Crystal	Space group	System	Theory	Remark	Result
TaPt2Ag	I4/mmm, tetragonal	-	DFT (r2SCAN)	-	minimum optical phonon frequency ω_min at the Γ point (imaginary modes negative) 114.3 cm^-1; ab-plane electron-phonon resistivity at 300 K 35.32 uOhm cm; c-axis resistivity due to electron-phonon scattering at 300 K 33.66 uOhm cm; e-ph coupling constant 0.211; electron mean free path (EMFP) at 300 K 11.93 nm
V11CrB8	P2/m, monoclinic	-	DFT (r2SCAN)	-	ρλ along the worst axis 26.1 ×10⁻¹⁶ Ω m²
Sc2Mg3Cu2	Cmmm, orthorhombic	-	DFT (r2SCAN)	-	Fermi-level DOS projected onto Sc 3d orbitals (per eV per Sc atom) 1.12; Fermi-level DOS projected onto Cu 3d orbitals (per eV per Cu atom) 0.070
thiospinel manganese thiochromite	-	at 300 K	DFT (r2SCAN)	-	50% thermal conductivity accumulation frequency 63 cm^-1; 90% thermal conductivity accumulation frequency 160 cm^-1
CmF3	P63/mmc, hexagonal	-	hybrid DFT (HSE06)	-	calculated energy band gap 7.31 eV
Ba2TiO4 (dibarium titanate)	P21/c, monoclinic	-	GW (G₀W₀@r²SCAN)	-	calculated energy band gap 6.41 eV
CuMoS2	P2/c, monoclinic	-	r²SCAN+rVV10	-	net magnetization 0.00 μB/atom
NbO(AsO4)	Pna21, orthorhombic	-	hybrid DFT (HSE06)	-	calculated energy band gap 4.39 eV
MgGaAlO4	P4122, tetragonal	-	DFT (r2SCAN)	-	electron density-of-states effective mass 0.36 m0; effective density of states in the conduction band at 300 K 5.4e+18 per cm³; energy separation between the two lowest conduction bands 2.13 eV; hole eff. mass 2.7 m0; m*_DOS,h 3.6 m0; effective DOS Nv (T = 300 K) 1.7e+20 per cm³
alpha-BaZr(PO4)2	C2/m, monoclinic	mobile electrons	r²SCAN + spin-orbit coupling	-	thermopower S with 1e+18 carriers/cm³ at 600 K -751 uV/K; thermopower S with 1e+19 carriers/cm³ at 600 K -552 uV/K; thermopower S with 1e+20 carriers/cm³ at 600 K -354 uV/K; thermopower S with 1e+21 carriers/cm³ at 600 K -153 uV/K
Zr2N	P42/mnm, tetragonal	-	DFT (r2SCAN)	metallic, and in good metals electrons carry most of the heat	κel at 300 K from the Wiedemann–Franz relation 27 W/m·K; K/G 2.57; longitudinal sound velocity 6.44 km s⁻¹; S-wave velocity VS 3.26 km s⁻¹; average speed of sound 3.65 km s⁻¹; θ_Debye 430 K; minimum lattice thermal conductivity κ_min 1.1 W/m·K
Cmcm ZrSi2(021) on I4/mmm Nd2O2Te(103)	-	-	r²SCAN+rVV10	this method failed a lab check: work of separation	work of separation per unit area 0.971 J/m²
MgCdZn2SeS3	Cm, monoclinic	-	CAM-B3LYP	-	Voigt–Reuss–Hill shear modulus 27.99 GPa; VRH-averaged elastic modulus E 73.53 GPa; frequency of the highest optical mode at Γ in the computed cell 357.1 cm^-1; enthalpy of mixing ΔH_mix from the I-42m end members MgCdZn2Se4 and MgCdZn2S4 4.894 meV per atom; Voigt-Reuss-Hill Poisson ratio ν_VRH 0.314; polycrystalline P-wave velocity 5.053 km s⁻¹
La2Pd4GeSb3	P-4m2	-	DFT (r2SCAN)	-	real permittivity ε′ at 633 nm 1.9; optical dielectric constant (imaginary part, 633 nm) 16
hexagonal beryllium oxide (10-10)/orthorhombic ruthenium diantimonide (010) interface	-	-	r²SCAN+rVV10	-	work of separation per unit area 0.349 J/m²; minimum atom–atom distance between film and substrate 2.94 Å; interface dipole potential step ΔV -0.0382 eV
ScZr2InN	P4/mmm, tetragonal	-	DFT (r2SCAN)	-	Sc–N nearest-neighbor distance 2.23 Å; Zr–N nearest-neighbor distance 2.25 Å; Zr–In nearest-neighbor distance 3.17 Å